{"compound": "baddeleyite (zirconia)", "system": "O_i defect, growth conditions giving the lowest defect formation energy", "method": "r2SCAN with HSE06 band edges", "E_f(q = +2, EF = E_VBM) [eV]": 0.75, "E_f(q = +1, EF = E_VBM) [eV]": 1.59, "E_f(q = -1, EF = E_VBM) [eV]": 5.28, "E_f(q = -2, EF = E_VBM) [eV]": 7.38}
{"compound": "Ge2Si5C5", "space_group": "P3m1, #156", "system": "Ga_Si defect (site 3 of 5), site fraction 1/20", "method": "GFN1-xTB (tight binding)", "DOS near EF (about ±0.4 eV) [states/eV per atom]": 0.105}
{"compound": "MgSeO3", "space_group": "Pnma", "system": "interstitial O", "method": "DD-RSH-CAM", "transition level ε(-/0) measured from the VBM [eV]": 3.57, "transition level ε(-/0) measured down from the CBM [eV]": 3.53, "transition level ε(2-/-) measured from the VBM [eV]": 4.39, "transition level ε(2-/-) measured down from the CBM [eV]": 2.71}
{"compound": "Ca3Mg4Ga4", "space_group": "Immm, #71", "method": "r2SCAN meta-GGA", "SC gap [meV]": 0.063, "λL [nm]": 61, "coherence length [nm]": 1100, "γ (with electron-phonon mass enhancement) [mJ/(K² mol of formula units)]": 21, "N_↑(EF) + N_↓(EF) [per eV per atom]": 0.57, "plasma frequency [eV]": 3.9}
{"compound": "V2Ga3", "space_group": "P4/m, #83", "method": "r2SCAN meta-GGA", "shear elastic modulus [GPa]": 79.4, "E [GPa]": 196, "Poisson's coefficient ν": 0.23, "ρ [g/cc]": 7.22, "hydrostatic bulk modulus [GPa]": 123, "AU": 0.41}
{"compound": "Ta4Mo3(0001) surface", "space_group": "R-3m, #166", "system": "thickness t = 19.6 Å", "method": "HSE06 hybrid DFT", "remark": "doubtful: it includes the strain energy of another functional's geometry", "surface formation energy [J m⁻²]": 3.09}
{"compound": "Ba3ZnIn2", "space_group": "Cmmm, #65", "method": "r2SCAN meta-GGA", "ε1 at 633 nm": -8.5, "imaginary relative permittivity (2nk) at 633 nm": 16}
{"compound": "Mg2PtAg", "space_group": "Fm-3m, #225", "method": "BEEF-vdW", "formation energy per atom [eV/atom]": -0.57}
{"compound": "ZnSi3ON4", "space_group": "Cc, #9", "system": "temperature: 300, grain: 20", "method": "r2SCAN meta-GGA", "maximum directional lattice thermal conductivity at 300 K from the Boltzmann transport equation with r2SCAN [W/m-K]": 23.62, "κL (avg., isotopically pure, 300 K, r2SCAN-BTE) [W/m-K]": 19.73, "relative weight of four-phonon processes in the scattering of heat-conducting phonons at 300 K (r2SCAN Boltzmann transport) [%]": 11.8, "Λ50 at 300 K (phonon BTE, r2SCAN) [nm]": 105.8, "lattice thermal conductivity along the a axis at 300 K from the Boltzmann transport equation with r2SCAN [W/m-K]": 18.19, "r2SCAN lattice thermal conductivity κL in the b direction at 300 K from the phonon Boltzmann equation [W/m-K]": 16.14}
{"compound": "Ni6AuZn2", "space_group": "C2/m, #12", "method": "r2SCAN meta-GGA", "shortest Ni–Ni bond length [angstrom]": 2.39, "Ni–Zn nearest-neighbor distance [angstrom]": 2.47, "Ni–Au nearest-neighbor distance [angstrom]": 2.58}
{"compound": "NbCuSi", "space_group": "P4/nmm, #129", "method": "r2SCAN meta-GGA", "negative of the reaction energy (−ΔEr) with solid S [eV per S atom]": 1.37, "relative mass increase Δm/m0 for the first S uptake step [%]": 14.9}
{"compound": "CdAlSbTe", "space_group": "Pca21", "method": "r2SCAN, of the electrons alone, at long wavelengths", "n_max − n_min": 0.031, "real part of the refractive index": 2.951}
{"compound": "RbNaTiO3", "space_group": "C2/c, #15", "method": "r2SCAN meta-GGA", "high-frequency edge of the phonon DOS [cm⁻¹]": 863, "maximum longitudinal phonon frequency at the Gamma point [cm⁻¹]": 863, "phonon band centre [cm⁻¹]": 312, "Debye temperature from the mean phonon frequency [K]": 599, "width of the widest forbidden frequency range between phonon bands [cm⁻¹]": 95, "ZPVE [meV per atom]": 58.1}
{"compound": "HfIn", "space_group": "P4/mmm", "method": "r2SCAN meta-GGA", "mean imaginary part of the interband dielectric function from 800 to 2500 nm": 16}
{"compound": "BaMg(SeO4)2", "space_group": "R-3, #148", "method": "r2SCAN meta-GGA", "compression modulus [GPa]": 52}
{"compound": "Ti4GaSn", "space_group": "P-6m2, #187", "method": "DFT (PBEsol)", "DOS near EF (about ±0.2 eV) [states/eV per atom]": 1.027}